DFT results

KNaTeBr6 [P312], neutral Na interstitial, 27-atom cell by DFT-r2SCAN -> largest shift of a host atom 2.347 Å
SrRh6SbAs3 [No. 187], point defect Sr_i^{0}, supercell of 33 atoms by DFT-r2SCAN -> largest shift of a host atom 1.239 Å
Zr3AlS [Cmcm], neutral Zr vacancy (15-fold site), 30-atom cell by DFT-r2SCAN -> largest shift of a host atom 0.315 Å
Mg4La2IrCu [No. 38], point defect O_i^{0}, supercell of 24 atoms by DFT-r2SCAN -> largest shift of a host atom 0.234 Å
Co5Ga3Sn2 [No. 11], point defect Sn_i^{0}, supercell of 40 atoms by DFT-r2SCAN (remark: doubtful: a label or description may not fit the structure that was computed) -> largest shift of a host atom 2.892 Å